Crystal & Symmetry & Method & Remark & Result \\
\hline
Al$_3$O$_5$H & Cc, no. 9 & r2SCAN & - & magnetic moment 0.00 μB per formula unit \\
La2Mn2O3S2 & I4/mmm & r2SCAN+rVV10 & not the ground state & magnetic moment 10.00 μB/formula unit \\
FePrO$_4$ & P2$_1$/c, no. 14 & r2SCANh & 4f moments left out & total spin moment per formula unit 0.00 μB \\
aragonite calcium carbonate & - & HSE06 & - & net magnetic moment per formula unit 0.00 μB \\
Bi$_2$LiNa$_5$ & R3m, no. 160 & r2SCAN+rVV10 & - & total magnetic moment 0.00 μB/formula unit \\
PdNiTe & Pnma, no. 62 & r2SCAN & - & total magnetic moment 0.00 μB per formula unit \\
NbBiFe$_2$O$_6$ & R3, no. 146 & mBJ & another spin order may be lower & magnetic moment 8.0 μB per formula unit \\
ScNi$_2$AsO$_6$ & R3, no. 146 & r2SCAN+U & - & magnetic moment 0.00 μB/formula unit \\
SrFe3O4 & Pm-3n & r2SCAN+U & the magnetic order is undecided & magnetic moment per formula unit 0.00 μB \\
TaHfBiO$_6$ & Pc, no. 7 & r2SCAN & - & magnetic moment 0.00 μB per formula unit \\
Ni$_5$CaH$_7$ & P6$_3$mc, no. 186 & r2SCAN & the magnetic order is undecided & magnetic moment 0.19 μB/formula unit \\
TiYF$_6$ & Immm, no. 71 & r2SCAN+U & - & total spin moment per formula unit 1.00 μB \\
IrLu$_2$O$_6$ & P312, no. 149 & r2SCAN & - & magnetic moment 0.00 μB/formula unit \\
Nb$_2$ThAgO$_3$N$_3$ & R3, no. 146 & HSE06 & - & magnetic moment 0.00 μB/formula unit \\
GaTaHf$_3$Si & C2, no. 5 & r2SCAN & - & total magnetic moment 0.00 μB/formula unit \\
CoTl$_2$F$_5$ & P4/mmm, no. 123 & r2SCAN+U & - & total spin moment 0.00 μB/formula unit \\